{"formula": "tetragonal Co1 Fe4 Ni1 Pd2", "sg": "I4/mmm", "xc": "GGA-PBEsol", "lattice constant a [Å]": 5.149, "lattice constant c [Å]": 7.262, "density [g/cm³]": 9.553, "mean distance to the nearest neighbour [Å]": 2.571, "shortest distance from Pd to its first shell of neighbours [Å]": 2.571, "longest distance from Pd to its first shell of neighbours [Å]": 2.575}